DFT results

Ba1 Pd3 Sn2 (space group P6mm) / r2SCAN meta-GGA / absorption of a small sphere in water (400 to 700 nm) 22 μm²/μm³ / absorption of a small sphere in water (700 to 1350 nm) 8.3 μm²/μm³
La1 Nb1 Rh2 Sb2 (space group Pmn2₁) / r2SCAN meta-GGA / quadrupole coupling size (Nb) 13.8 MHz / highest NQR line (Nb) 2.22 MHz